When BaGa2SiS6 (P1) is calculated with r2SCAN (remark: signs depend on the cell's orientation), the Pockels coefficient (r33) is -2.91 pm/V, the Pockels coefficient (r11) is -2.71 pm/V, the Pockels coefficient (r43) is 2.13 pm/V, the Pockels coefficient (r21) is 2.08 pm/V, the Pockels coefficient (r32) is 2.01 pm/V and the Pockels coefficient (r62) is 1.98 pm/V.
When behierite (BO4Ta) is calculated with r2SCAN, the depth of the self-trapped electron's level is 0.85 eV, the electron self-trapping energy is 0.31 eV and the depth of the level of an electron self-trapped on Ta is 0.85 eV.
We ran r2SCAN on Al3GaZr3 (C2/m) and found that its plasma frequency is 2.64 eV, its rms Fermi velocity is 3.43 ×10⁵ m/s, its resistivity times mean free path is 25.7 ×10⁻¹⁶ Ω m², its lowest plasma frequency is 2.49 eV, its highest plasma frequency is 2.79 eV and its resistivity times mean free path along best axis is 23.5 ×10⁻¹⁶ Ω m².
We ran r2SCAN on C12H8N2O6S (Pmn2_1) and found that its r2SCAN gap without the coupling is 3.07 eV.
When MoS8W3 (P-6m2) (calculated at 600 K) is calculated with r2SCAN+rVV10, the lattice thermal conductivity is 58 W/(m K), the isotopically pure lattice thermal conductivity is 66 W/(m K), the lattice thermal conductivity in 100 nm grains is 23 W/(m K), the lattice thermal diffusivity is 27 mm²/s, the isochoric heat capacity is 2.19 MJ/(m³ K) and the heat capacity weighted anharmonic linewidth percent of frequency is 0.36.
When Fe3IrNb2 (P6_3/mmc) is calculated with r2SCAN, the shear modulus is 81 GPa and the Young's modulus is 214 GPa.
We ran r2SCAN on CdHg3PbSe5 (Imm2) and found that its density is 6.965 g/cm³, its mean distance to the nearest neighbour is 2.707 Å, its lattice constant a is 4.439 Å, its lattice constant b is 4.440 Å, its lattice constant c is 31.84 Å and its mean distance from the Pb site to its 4 nearest neighbours is 2.944 Å.
We ran LDA on double perovskite Ba2O6ScTa (Fm-3m) and found that its volume is 13 Å³ per atom.